Calculated properties

Mg2CdZnSe3S (Amm2) was studied in OFR2, where its cell volume (16 atoms) equals 393.8 Å³ and its volume per atom equals 24.61 Å³. Within PBEsol, Cs2RbCd12As9 (Cmmm) is found to have a cell volume of 1277 Å³, a number of formula units Z of 2 and a volume per atom of 26.61 Å³. the Sr-Cu-Ag compound Sr3CuAg2 (Cmcm) was studied in r2SCAN+rVV10, where its cell volume (24 atoms) equals 718.1 Å³ and its volume per atom equals 29.92 Å³. Within r²SCAN, lithium magnesium hydride (LiMgH3) (Pna2_1) is found to have a conventional cell volume of 183.2 Å³, a number of atoms in the cell of 20 and a volume per atom of 9.160 Å³. Within HSE06, Li3SbTe3 (R3m) is found to have a unit-cell volume (hexagonal axes) of 596.4 Å³ and a number of atoms in the cell of 21. Y6AsS5 (C2/m) was studied in r2SCAN+SOC, where its unit cell volume equals 520.9 Å³ and its number of formula units Z equals 2. Mg2SnO4 (magnesium orthostannate) (Pbam) was studied in PBE, where its volume of the unit cell (14 atoms) equals 161.1 Å³. Within r²SCAN, MgPt2 (Fd-3m) is found to have a volume of the conventional unit cell of 413.0 Å³, a number of formula units Z of 8 and a volume per atom of 17.21 Å³.